Compound; Symmetry; System; Functional; Remark; Result
Se4Te2W3; P-6m2, #187; F(Se), 2g position, fractional coordinates 0, 0, 0.41, growth environment where the defect forms most readily; r2SCAN+rVV10 with HSE06 band edges; -; "formation energy E_f of the defect with charge 0 for a Fermi level at the top of the valence band 2.09 eV; formation energy E_f of the defect with charge -1 for a Fermi level at the top of the valence band 3.24 eV"
Ca2ThSi8O20; I422; O vacancy, site 16k at 0.05 0.25 0.37, in the growth that favours it most; r2SCAN with HSE06 band edges; further charges may be stable; "formation energy E_f of the defect with charge +1 for a Fermi level at the top of the valence band -1.28 eV; formation energy E_f of the defect with charge 0 for a Fermi level at the top of the valence band 1.26 eV"
CuLa3Se7Sn; P6_3, #173; Sb(Sn), in the growth regime where the defect forms most readily; r2SCAN+rVV10 with HSE06 band edges; -; "formation energy E_f of the defect with charge +1 for a Fermi level at the top of the valence band -0.50 eV; formation energy E_f of the defect with charge 0 for a Fermi level at the top of the valence band 0.56 eV; formation energy E_f of the defect with charge -1 for a Fermi level at the top of the valence band 1.82 eV"
KBaYSi2O7; P21/c; Al on Si's site, site 4e at 0.33 0.73 0.38, in the growth that favours it most; r2SCAN with HSE06 band edges; -; "formation energy E_f of the defect with charge +1 for a Fermi level at the top of the valence band 1.79 eV; formation energy E_f of the defect with charge 0 for a Fermi level at the top of the valence band 2.04 eV; formation energy E_f of the defect with charge -1 for a Fermi level at the top of the valence band 3.19 eV"
Bi2DyIO4; P4/mmm, #123; H(i), in the growth regime where the defect forms most readily; r2SCAN with HSE06 band edges; further charges may be stable; "formation energy E_f of the defect with charge +1 for a Fermi level at the top of the valence band -0.46 eV; formation energy E_f of the defect with charge -1 for a Fermi level at the top of the valence band 3.86 eV"
ordered Ga1.5Al0.5O3; P-1, #2; O(i), in the growth regime where the defect forms most readily; r2SCAN with HSE06 band edges; further charges may be stable; "formation energy E_f of the defect with charge +1 for a Fermi level at the top of the valence band 2.08 eV; formation energy E_f of the defect with charge 0 for a Fermi level at the top of the valence band 3.39 eV; formation energy E_f of the defect with charge -1 for a Fermi level at the top of the valence band 6.62 eV; formation energy E_f of the defect with charge -2 for a Fermi level at the top of the valence band 9.75 eV"
O19Ta6Te2; P6_3/m, #176; Ta(Te), in the growth regime where the defect forms most readily; r2SCAN+rVV10 with HSE06 band edges; further charges may be stable; formation energy E_f of the defect with charge 0 for a Fermi level at the top of the valence band 2.70 eV
rhombohedral Bi2Se3; R-3m; Bi vacancy, in the growth that favours it most; r2SCAN+rVV10 with HSE06 band edges; -; "formation energy E_f of the defect with charge +2 for a Fermi level at the top of the valence band 1.12 eV; formation energy E_f of the defect with charge +1 for a Fermi level at the top of the valence band 0.93 eV; formation energy E_f of the defect with charge -1 for a Fermi level at the top of the valence band 1.93 eV; formation energy E_f of the defect with charge -3 for a Fermi level at the top of the valence band 2.33 eV"
Se2TeZn3; Cc, #9; Se(Te), in the growth regime where the defect forms most readily; r2SCAN+rVV10 with HSE06 band edges; -; formation energy E_f of the defect with charge 0 for a Fermi level at the top of the valence band 0.07 eV
pyrochlore O7Ti2Tm2; -; V(Tm), in the growth regime where the defect forms most readily; r2SCAN with HSE06 band edges; further charges may be stable; "formation energy E_f of the defect with charge +3 for a Fermi level at the top of the valence band 1.62 eV; formation energy E_f of the defect with charge +2 for a Fermi level at the top of the valence band 2.50 eV; formation energy E_f of the defect with charge +1 for a Fermi level at the top of the valence band 3.52 eV; formation energy E_f of the defect with charge 0 for a Fermi level at the top of the valence band 4.48 eV; formation energy E_f of the defect with charge -1 for a Fermi level at the top of the valence band 5.63 eV; formation energy E_f of the defect with charge -3 for a Fermi level at the top of the valence band 7.30 eV"
Ag2La2O2SeTe; P4mm, #99; F(Te), in the growth regime where the defect forms most readily; r2SCAN with HSE06 band edges; further charges may be stable; "formation energy E_f of the defect with charge +1 for a Fermi level at the top of the valence band 1.11 eV; formation energy E_f of the defect with charge 0 for a Fermi level at the top of the valence band 1.96 eV; formation energy E_f of the defect with charge -1 for a Fermi level at the top of the valence band 2.69 eV"
HfOS; P2_13, #198; V(S), in the growth regime where the defect forms most readily; r2SCAN with HSE06 band edges; further charges may be stable; "formation energy E_f of the defect with charge +2 for a Fermi level at the top of the valence band -2.70 eV; formation energy E_f of the defect with charge +1 for a Fermi level at the top of the valence band -0.43 eV; formation energy E_f of the defect with charge 0 for a Fermi level at the top of the valence band 2.25 eV"